DFT-r2SCAN gives Sm2Pd2In (P4/mbm, no. 127) a Sm 5d PDOS per atom integrated over occupied states of 2.1, a centroid of the occupied Sm 5d PDOS (E_F = 0) of -2.38 eV, a Pd 4d PDOS per atom integrated over occupied states of 9.3, a centroid of the occupied Pd 4d PDOS (E_F = 0) of -3.35 eV, an In 5s PDOS per atom integrated over occupied states of 1.2 and a centroid of the occupied In 5s PDOS (E_F = 0) of -5.61 eV.